First-principles data

Calculations on cassiterite (stannic oxide) with LDA yield a unit cell volume of 73.12 Å³ and a number of atoms in the cell of 6.

Calculations on MgCu2-type Ni2Sc with HSEsol yield a unit cell volume of 312.8 Å³ and a number of formula units Z of 8.

Calculations on BiLaO2Se (space group P2_1/m, #11) with HSE06 yield a unit cell volume of 210.6 Å³, a number of formula units Z of 2 and a volume per atom of 21.06 Å³.

Calculations on RhGeS3 (space group C2/m) with r2SCAN+rVV10 yield a unit cell volume (Z = 4) of 400.6 Å³.

With PBEsol, we obtain for Cu2GeTe3 (copper germanium telluride) (space group P31m, #157) a unit cell volume of 316.0 Å³ and a number of formula units Z of 2.

Calculations on ZnZrO3 (zinc zirconate) (space group Pnma, #62) with SevenNet-0 (machine-learned potential) yield a unit cell volume of 237.5 Å³ and a number of formula units Z of 4.

With mBEEF, we obtain for Be3MgS3Se (space group Pmm2, #25) a unit cell volume (Z = 1) of 135.1 Å³.

Calculations on SnTl2Se5 (space group I4/mcm, #140) with r2SCAN+rVV10 yield a unit cell volume of 878.1 Å³, a number of atoms in the cell of 32 and a volume per atom of 27.44 Å³.

With r2SCAN, we obtain for AlGa2BP4 (space group I-42m, #121) a unit cell volume (Z = 2) of 285.7 Å³ and a volume per atom of 17.86 Å³.

Calculations on La2Co7 (space group R-3m) with r2SCAN yield a unit cell volume (hexagonal axes, Z = 6) of 833.8 Å³.

With r2SCAN, we obtain for AlLuC (space group P-3m1, #164) a unit cell volume of 100.1 Å³ and a number of atoms in the cell of 6.

Calculations on Zr3Sb (space group Pmmn, #59) with r2SCAN+D3(BJ) yield a unit cell volume of 174.0 Å³, a number of atoms in the cell of 8 and a volume per atom of 21.75 Å³.